Computed values

At the OFR2 level, the Mn-Au-Ga compound MnAu2Ga (Fm-3m) shows a unit cell volume (Z = 4) of 254.7 Å³.
At the r2SCAN level, the Ir-Pd-Al compound IrPd2Al8 (C2/m) shows a conventional cell volume (22 atoms) of 347.6 Å³.